Q: What does r²SCAN give for monoclinic NiAuSe4 (space group P2/m)?
A: The energy above the convex hull is 11 meV atom⁻¹, the E_coh is 3.23 eV/atom, the Fermi-level density of states is 0.23 per eV per atom, the unenhanced Sommerfeld coefficient γ is 3.30 mJ/(mol K²), the mass per unit volume is 7.34 g/cm^3 and the energy of formation including the spin-orbit interaction is -0.200 eV/atom.

Q: What does r²SCAN give for tetragonal Au2CuGe (space group P4/mmm)?
A: The energy above the convex hull is 137 meV atom⁻¹, the E_coh is 3.55 eV/atom, the Fermi-level density of states is 0.28 per eV per atom, the unenhanced Sommerfeld coefficient γ is 2.64 mJ/(mol K²), the mass per unit volume is 13.55 g/cm^3 and the energy of formation including the spin-orbit interaction is 0.099 eV/atom.

Task: estimate the r²SCAN result for ScTi2N3 (space group Immm).
Answer: energy above the convex hull 18 meV atom⁻¹, E_coh 6.63 eV/atom, Fermi-level density of states 0.34 per eV per atom, unenhanced Sommerfeld coefficient γ 4.86 mJ/(mol K²) and mass per unit volume 5.05 g/cm^3

Task: estimate the r²SCAN result for TlMo6S8 (space group R-3).
Answer: energy above the convex hull 35 meV atom⁻¹, E_coh 4.74 eV/atom, Fermi-level density of states 0.67 per eV per atom, unenhanced Sommerfeld coefficient γ 23.9 mJ/(mol K²), mass per unit volume 5.86 g/cm^3 and energy of formation including the spin-orbit interaction -0.760 eV/atom

Task: estimate the r²SCAN result for monoclinic La4NiGa (space group C2/c).
Answer: energy above the convex hull 47 meV atom⁻¹, E_coh 4.18 eV/atom, Fermi-level density of states 0.83 per eV per atom, unenhanced Sommerfeld coefficient γ 11.82 mJ/(mol K²) and mass per unit volume 6.45 g/cm^3

Task: estimate the r²SCAN result for SrYNi2P2 (space group P63/mmc).
Answer: energy above the convex hull 14 meV atom⁻¹, E_coh 4.82 eV/atom, Fermi-level density of states 0.30 per eV per atom, unenhanced Sommerfeld coefficient γ 4.20 mJ/(mol K²) and mass per unit volume 5.39 g/cm^3

Task: estimate the r²SCAN result for tetragonal KBa2Bi2O7 (space group I4mm).
Answer: energy above the convex hull 1 meV atom⁻¹, E_coh 4.35 eV/atom, Fermi-level density of states 0.11 per eV per atom, unenhanced Sommerfeld coefficient γ 3.0 mJ/(mol K²), mass per unit volume 6.90 g/cm^3 and energy of formation including the spin-orbit interaction -1.823 eV/atom

Task: estimate the r²SCAN result for Li3NdSb2 (space group P-3m1) (remark: 4f levels left out).
Answer: energy above the convex hull 0.0 meV atom⁻¹, Fermi-level density of states 0.016 per eV per atom, unenhanced Sommerfeld coefficient γ 0.24 mJ/(mol K²), mass per unit volume 5.05 g/cm^3 and energy of formation including the spin-orbit interaction -0.996 eV/atom

Q: What does r2SCAN+U give for triclinic Bi4CoFe3O8(AsO4)4 (space group P-1)?
A: The energy above the convex hull is 133 meV atom⁻¹, the Fermi-level density of states is 0.13 per eV per atom, the unenhanced Sommerfeld coefficient γ is 10.8 mJ/(mol K²), the mass per unit volume is 6.25 g/cm^3 and the energy of formation including the spin-orbit interaction is -1.270 eV/atom.

Q: What does r²SCAN give for In5Ga4Sn2 (space group C2/m)?
A: The energy above the convex hull is 93 meV atom⁻¹, the E_coh is 2.62 eV/atom, the Fermi-level density of states is 0.40 per eV per atom, the unenhanced Sommerfeld coefficient γ is 10.3 mJ/(mol K²), the mass per unit volume is 6.65 g/cm^3 and the energy of formation including the spin-orbit interaction is 0.094 eV/atom.

Q: What does r²SCAN give for hexagonal ZrV6Sn6 (space group P6/mmm)?
A: The energy above the convex hull is 0.0 meV atom⁻¹, the E_coh is 4.34 eV/atom, the Fermi-level density of states is 0.41 per eV per atom, the unenhanced Sommerfeld coefficient γ is 12.5 mJ/(mol K²), the mass per unit volume is 7.76 g/cm^3 and the energy of formation including the spin-orbit interaction is -0.241 eV/atom.

Q: What does r²SCAN give for tetragonal CaPd2AsP (space group I4/mmm)?
A: The energy above the convex hull is 48 meV atom⁻¹, the E_coh is 4.13 eV/atom, the Fermi-level density of states is 0.39 per eV per atom, the unenhanced Sommerfeld coefficient γ is 4.60 mJ/(mol K²) and the mass per unit volume is 6.61 g/cm^3.